Simulation summary

Formula & Symmetry & Theory & Wavelength of the reflectance dip [nm] & dip reflectivity R_dip [%] \\
\hline
Sc1 Tl1 & No. 123 & r²SCAN & 720 & 49 \\
Mg3 Pd2 Rh1 Y3 & No. 189 & r²SCAN & 510 & 45 \\
Pd4 Sc3 & No. 148 & r²SCAN & 410 & 40 \\
Ga2 Mn1 V1 & No. 123 & r²SCAN & 450 & 42 \\